Calculated properties

crystal & space group & method & remark & result \\
\hline
Hg3In2Te4 & C2/c & r2SCAN+rVV10 & - & unit-cell volume (Z = 4) 1151 Å³; volume per atom 31.97 Å³ \\
tetragonal intermetallic Pt$_3$Ni$_2$Ag & P4/mmm & MS0 & doubtful & conventional cell volume (Z = 1) 82.67 Å³; volume per atom 13.78 Å³ \\
fluorite-type NiSi$_2$ & - & optB88-vdW & - & volume of the unit cell (12 atoms) 163.1 Å³ \\
tetragonal intermetallic Cu$_6$AgZn$_6$ & I4/mmm & DFT (r2SCAN) & - & unit cell volume 333.6 Å³; number of atoms in the cell 26; volume per atom 12.83 Å³ \\